DFT results

Ca2Mg2Cu3Zn12 in R-3m, no. 166 (spin-orbit: if heavy) was studied in r2SCAN meta-GGA, where its r2SCAN resistivity of a square wire of width 8 nm at 300 K, including any spin-orbit correction equals 27.9 μΩ·cm. CrAlB in Cmcm, no. 63 (spin-orbit: if heavy) was studied in r2SCAN meta-GGA, where its r2SCAN resistivity of a square wire of width 8 nm at 300 K, including any spin-orbit correction equals 33.4 μΩ·cm. Within r2SCAN meta-GGA, Li4Pd3Cu2 in P-1, no. 2 is found to have a r2SCAN resistivity of a square wire of width 8 nm at 300 K, including any spin-orbit correction of 23.0 μΩ·cm, a Drude scattering time τ at 300 K of 26.6 fs, a Ziman resistivity ρ_e-ph at T = 77 K (r²SCAN plus SOC correction, if any) of 1.21 μΩ·cm, a r2SCAN plasma frequency of 4.88 eV, a r2SCAN phonon-limited temperature coefficient of resistivity α at 300 K with any correction for spin-orbit coupling of 0.376 % per K and a maximum-to-minimum directional resistivity ratio from r2SCAN with any spin-orbit coupling correction of 1.57. Within r2SCAN meta-GGA, Th3P4-type La3Se4 is found to have a r2SCAN resistivity of a square wire of width 8 nm at 300 K, including any spin-orbit correction of 381.8 μΩ·cm, an electron Drude lifetime τ_D at T = 300 K from r2SCAN, with spin–orbit correction if any of 3.3 fs, a Ziman resistivity ρ_e-ph at T = 77 K (r²SCAN plus SOC correction, if any) of 74.94 μΩ·cm, a r2SCAN plasma energy including any spin-orbit correction of 2.03 eV, a r2SCAN phonon-limited temperature coefficient of resistivity α at 300 K with any correction for spin-orbit coupling of 0.343 % per K and a maximum-to-minimum directional resistivity ratio from r2SCAN with any spin-orbit coupling correction of 1.00.